DFT results

Calculations on neutral antisite Ag on the Sn sublattice (AgSn) in ScAgSnS₄ (space group Imma) (28-atom simulation cell, with respect to the elemental phases) with HSE06 (remark: doubtful: it includes the strain energy of another functional's geometry) yield a defect formation enthalpy ΔH_f of 3.40 eV.
Calculations on a neutral Zn self-interstitial (Znᵢ) in Sr₃Zn₈Ga₃ (space group P1̄) (28-atom simulation cell, with respect to the elemental phases) with r2SCAN yield a defect formation enthalpy ΔH_f of -0.36 eV.
Calculations on a neutral O-site vacancy (VO) in hexagonal InGaO₃ (space group P6₃/mmc) (Wyckoff 4f, x = 1/3, y = 2/3, z = 0.09, oxygen-rich growth) with r2SCAN yield a defect formation enthalpy ΔH_f of 4.66 eV.
Calculations on a neutral Sn vacancy in PtPdSn4 (space group P4/mmm) (24-atom cell, from the pure elements) with rev-vdW-DF2 (remark: doubtful: it includes the strain energy of another functional's geometry) yield a defect formation enthalpy ΔH_f of 0.57 eV.
With SG4, we obtain for a neutral Mo-on-W antisite (site 2 of 2) in NbW4MoC6 (space group P-6m2) (48-atom cell, from the pure elements) (remark: doubtful: it includes the strain energy of another functional's geometry) a defect formation enthalpy ΔH_f of 0.03 eV.
Calculations on a neutral N vacancy (next to 2 Hf and 4 Ti) in HfTi4MoN6 (space group C2/m) (36-atom cell, from the pure elements) with HSE06 (remark: doubtful: it includes the strain energy of another functional's geometry) yield a defect formation enthalpy ΔH_f of 2.79 eV.
Calculations on a neutral O interstitial in Y3ScIr4 (space group P4/mmm) (32-atom cell, from the pure elements) with r2SCAN yield a defect formation enthalpy ΔH_f of -3.23 eV.
With r2SCAN, we obtain for a neutral Sb-site vacancy (VSb) in RhSbS (space group P2₁3) (under antimony-rich conditions) a defect formation enthalpy ΔH_f of 3.99 eV.